We ran r2SCANh on RuPrO3 in Pnma, orthorhombic (remark: 4f levels left out) and found that its electronic band gap (r2SCANh hybrid meta-GGA) is 1.26 eV and its offset of the lowest direct bandgap above the fundamental bandgap with the r2SCANh hybrid functional is 0.03 eV.